1. Ba3PbI2 in C2/c: r2SCAN+rVV10 Ba-5d N(EF) per eV per Ba atom 0.054, Pb-6s N(EF) per eV per Pb atom 0.00, Pb-6p N(EF) per eV per Pb atom 0.19, I-5p N(EF) per eV per I atom 0.002